1. ZrCu2Cd (Fm-3m): r2SCAN cell volume 256.2 Å³, number of atoms in the cell 16